Calculated properties

Task: estimate the the Boltzmann equation for a metal (on r²SCAN's electron-phonon coupling, with PBEsol's spin-orbit correction) result for Ge2Te3 in P-31m, No. 162.
Answer: r2SCAN electron mean free path at 300 K, including any spin-orbit correction 4.8 nm, ρ_ph(300 K) from r2SCAN with any SOC correction 114.88 micro-ohm cm, line resistivity at 8 nm linewidth and 300 K (square cross-section, r2SCAN with any spin-orbit coupling correction) 143.1 micro-ohm cm, τ_Drude (300 K, r2SCAN, SOC-corrected where applicable) 7.8 fs, ρ_max/ρ_min over crystal directions 1.89 and ρ_el-ph (T = 300 K, lowest-resistivity direction) 96.81 micro-ohm cm

Q: What does the Boltzmann equation for a metal (on r²SCAN's electron-phonon coupling, with PBEsol's spin-orbit correction) give for BaAgInSn2 in I4mm, No. 107?
A: The r2SCAN electron mean free path at 300 K, including any spin-orbit correction is 8.2 nm, the ρ_ph(300 K) from r2SCAN with any SOC correction is 23.02 micro-ohm cm, the line resistivity at 8 nm linewidth and 300 K (square cross-section, r2SCAN with any spin-orbit coupling correction) is 35.4 micro-ohm cm, the τ_Drude (300 K, r2SCAN, SOC-corrected where applicable) is 8.1 fs, the ρ_max/ρ_min over crystal directions is 2.71 and the ρ_el-ph (T = 300 K, lowest-resistivity direction) is 18.18 micro-ohm cm.

Q: What does phonons alone in r²SCAN, at 300 K give for YMgAl in P-62m, No. 189?
A: The r2SCAN electron mean free path at 300 K, including any spin-orbit correction is 20.7 nm and the resistivity due to electron-phonon scattering at 300 K is 36.03 micro-ohm cm.

Q: What does the Boltzmann equation for a metal (on r²SCAN's electron-phonon coupling, with PBEsol's spin-orbit correction) give for Ir3Zn5 in Cmmm, No. 65?
A: The r2SCAN electron mean free path at 300 K, including any spin-orbit correction is 7.1 nm, the ρ_ph(300 K) from r2SCAN with any SOC correction is 24.00 micro-ohm cm, the line resistivity at 8 nm linewidth and 300 K (square cross-section, r2SCAN with any spin-orbit coupling correction) is 35.2 micro-ohm cm, the electron mean free time in the Drude model at 300 K is 12.7 fs, the resistivity anisotropy ρ_max/ρ_min (r2SCAN, with any spin-orbit correction) is 1.51 and the phonon-limited resistivity at 300 K along the most conductive direction (r2SCAN, with any spin-orbit correction) is 20.70 micro-ohm cm.

Task: estimate the the Boltzmann equation for a metal (on r²SCAN's electron-phonon coupling, with PBEsol's spin-orbit correction) result for IrO3 in R-3c.
Answer: r2SCAN electron mean free path at 300 K, including any spin-orbit correction 5.5 nm, resistivity due to electron-phonon scattering at 300 K 52.21 micro-ohm cm, line resistivity at 8 nm linewidth and 300 K (square cross-section, r2SCAN with any spin-orbit coupling correction) 55.7 micro-ohm cm, τ_Drude (300 K, r2SCAN, SOC-corrected where applicable) 15.7 fs, resistivity anisotropy ρ_max/ρ_min (r2SCAN, with any spin-orbit correction) 1.88 and phonon-limited resistivity at 300 K along the most conductive direction (r2SCAN, with any spin-orbit correction) 35.95 micro-ohm cm